First-principles data

Nb2FeGe2 [C2/m] by r²SCAN -> average QTAIM charge of Nb 1.01 e, average QTAIM charge of Fe -0.21 e, average QTAIM charge of Ge -0.90 e
Zr2Ni2InSb [I-42d] by r²SCAN -> average QTAIM charge of Zr 1.55 e, average QTAIM charge of Ni -1.09 e, average QTAIM charge of In -0.32 e, average QTAIM charge of Sb -0.59 e
Ba2RhPd3Ge4 [P-4m2] by r²SCAN -> average QTAIM charge of Ba 1.28 e, average QTAIM charge of Rh -0.57 e, average QTAIM charge of Pd -0.65 e, average QTAIM charge of Ge -0.01 e
TaVO5 [P21/c] by r²SCAN -> average QTAIM charge of Ta 3.11 e, average QTAIM charge of V 2.33 e, average QTAIM charge of O -1.09 e
LiNb3O8 [Cm] by r²SCAN -> average QTAIM charge of Li 0.91 e, average QTAIM charge of Nb 2.86 e, average QTAIM charge of O -1.19 e
Cs2PdClF3 [Amm2] by r²SCAN -> average QTAIM charge of Cs 0.91 e, average QTAIM charge of Pd 0.93 e, average QTAIM charge of Cl -0.58 e, average QTAIM charge of F -0.72 e
Sc4NiCu2Ga [R-3m] by r²SCAN -> average QTAIM charge of Sc 1.48 e, average QTAIM charge of Ni -1.78 e, average QTAIM charge of Cu -1.33 e, average QTAIM charge of Ga -1.47 e
KHAs2O6 [P21/c] by r²SCAN -> average QTAIM charge of K 0.90 e, average QTAIM charge of H 0.64 e, average QTAIM charge of As 2.87 e, average QTAIM charge of O -1.21 e
C3H6N10O2 [Pc] by r²SCAN+rVV10 -> average QTAIM charge of C 1.26 e, average QTAIM charge of H 0.49 e, average QTAIM charge of O -0.53 e, average QTAIM charge of N -0.57 e
SrZn2Al6 [P4/mmm] by r²SCAN -> average QTAIM charge of Sr 1.32 e, average QTAIM charge of Zn -1.10 e, average QTAIM charge of Al 0.15 e
Pt4Cu5Ag [Pmmm] by r²SCAN -> average QTAIM charge of Pt -0.44 e, average QTAIM charge of Cu 0.35 e, average QTAIM charge of Ag -0.01 e
RhPd7Cu4 [P-1] by r²SCAN -> average QTAIM charge of Rh 0.03 e, average QTAIM charge of Pd -0.15 e, average QTAIM charge of Cu 0.26 e
Na4PaU3S8 [R-3m] by r²SCAN -> average QTAIM charge of Na 0.87 e, average QTAIM charge of Pa 2.05 e, average QTAIM charge of U 1.86 e, average QTAIM charge of S -1.39 e
Zr2RhB6 [Pbam] by r²SCAN -> average QTAIM charge of Zr 1.78 e, average QTAIM charge of Rh -0.22 e, average QTAIM charge of B -0.56 e
LiHBrCl [Cm] by r²SCAN+rVV10 -> average QTAIM charge of Li 0.90 e, average QTAIM charge of H 0.37 e, average QTAIM charge of Br -0.82 e, average QTAIM charge of Cl -0.45 e
langasite-type Ba3Co3(TeO6)(PO4)2 by r²SCAN+U -> average QTAIM charge of Ba 1.67 e, average QTAIM charge of Co 1.40 e, average QTAIM charge of P 3.86 e, average QTAIM charge of Te 3.41 e, average QTAIM charge of O -1.45 e
YScMo2 [P4mm] by r²SCAN -> average QTAIM charge of Y 1.01 e, average QTAIM charge of Sc 1.08 e, average QTAIM charge of Mo -1.04 e
Bi2MgMnO6 [P21/c] by r²SCAN+U -> average QTAIM charge of Bi 1.97 e, average QTAIM charge of Mg 1.76 e, average QTAIM charge of Mn 2.00 e, average QTAIM charge of O -1.28 e
aravaipaite (Pb3AlF9·H2O) [P-1] by r²SCAN -> average QTAIM charge of Pb 1.63 e, average QTAIM charge of Al 2.64 e, average QTAIM charge of O -1.25 e, average QTAIM charge of H 0.64 e, average QTAIM charge of F -0.84 e
Ca2CrVO6 [P21/c] by r²SCAN+U -> average QTAIM charge of Ca 1.61 e, average QTAIM charge of Cr 1.91 e, average QTAIM charge of V 2.38 e, average QTAIM charge of O -1.25 e
Pd2Bi3 [R-3c] by r²SCAN+rVV10 -> average QTAIM charge of Pd -0.50 e, average QTAIM charge of Bi 0.33 e
Y2MoC2 [P42/mnm] by r²SCAN -> average QTAIM charge of Y 1.57 e, average QTAIM charge of Mo 0.66 e, average QTAIM charge of C -1.90 e
AcUHfS6 [P-31c] by r²SCAN+rVV10 -> average QTAIM charge of Ac 2.19 e, average QTAIM charge of U 2.20 e, average QTAIM charge of Hf 2.27 e, average QTAIM charge of S -1.11 e
SrLa4Se5 [I4/mmm] by r²SCAN+rVV10 -> average QTAIM charge of Sr 1.44 e, average QTAIM charge of La 1.55 e, average QTAIM charge of Se -1.53 e